r2SCAN+rVV10 predicts that BaSr(O2)2 (P4/mmm) has a magnetic moment of 0.00 μB per formula unit.
r2SCAN meta-GGA gives LiBa3RuIrO9 (P63mc) a magnetic moment of 0.00 μB per formula unit.
r2SCAN meta-GGA gives Cs2KCoH6 (Fm-3m) a magnetic moment of 0.00 μB per formula unit.
r2SCAN+rVV10 gives BaH2O4Sn2 (P21/m, no. 11) a magnetic moment of 0.00 μB per formula unit.
r2SCAN meta-GGA gives aluminum fluoride (AlF3) (R-3, no. 148) a magnetic moment of 0.00 μB per formula unit.
r2SCAN meta-GGA gives PtSc (R-3m, no. 166) a magnetic moment of 0.00 μB per formula unit.
r2SCAN+rVV10 gives Ho2PdO4 (Cmce) (remark: 4f moments left out) a magnetic moment of 0.00 μB per formula unit.
r2SCAN meta-GGA gives BeBr4N2Si2 (P21, no. 4) a magnetic moment of 0.00 μB per formula unit.
r2SCAN meta-GGA gives ErPdSn (Pnma, no. 62) (remark: 4f moments left out) a magnetic moment of 0.00 μB per formula unit.
r2SCAN+rVV10 predicts that Ir2Sc4Sn4Zn3 (P-43m, no. 215) has a magnetic moment of 0.00 μB per formula unit.
r2SCAN0 predicts that F5GaMg (C2/c, no. 15) has a magnetic moment of 0.00 μB per formula unit.
r2SCAN+rVV10 predicts that Cu3Na12Se8 (I-4m2, no. 119) has a magnetic moment of 1.00 μB per formula unit.
r2SCAN meta-GGA gives InN7Y7 (I4/mmm, no. 139) a magnetic moment of 0.00 μB per formula unit.
r2SCAN meta-GGA predicts that cubic strontium nickel tungstate (Fm-3m, no. 225) (remark: other calculations of this phase find no net moment) has a magnetic moment of 2.0 μB per formula unit.
DFT-LDA gives L12 In3Y a magnetic moment of 0.00 μB per formula unit.
r2SCAN meta-GGA predicts that Ac3LaNi (Pm-3m, no. 221) has a magnetic moment of 0.00 μB per formula unit.